Q: What does r2SCANh give for Rb$_{32}$ThTi$_{7}$O$_{32}$ (#1)?
A: The unit cell volume (Z = 1) is 1567 Å³.

Task: estimate the DFT-PBE result for alpha-PbO2-type germania.
Answer: unit cell volume 114.6 Å³ and number of atoms in the cell 12

Task: estimate the DFT-r2SCAN result for TiCu$_{3}$In$_{4}$ (#123).
Answer: cell volume (Z = 1) 139.2 Å³ and volume per atom 17.40 Å³

Q: What does DFT-PBEsol give for Sr$_{2}$Pb$_{2}$Sb$_{2}$O (#107)?
A: The volume of the conventional unit cell is 394.3 Å³, the number of atoms in the cell is 14 and the volume per atom is 28.16 Å³.

Task: estimate the DFT-r2SCAN result for YTiGe (#129).
Answer: cell volume 126.0 Å³, number of atoms in the cell 6 and volume per atom 21.00 Å³

Task: estimate the DFT-PBEsol result for SiO2 (Ima2).
Answer: unit-cell volume (24 atoms) 436.9 Å³

Q: What does SevenNet-0 (machine-learned potential) give for Ir$_{3}$Co$_{4}$ (#44) (remark: not the ground state)?
A: The unit-cell volume (14 atoms) is 177.1 Å³.

Q: What does DFT-r2SCAN give for Sr$_{2}$Ni$_{3}$Sb$_{4}$ (#115)?
A: The cell volume is 208.3 Å³ and the number of atoms in the cell is 9.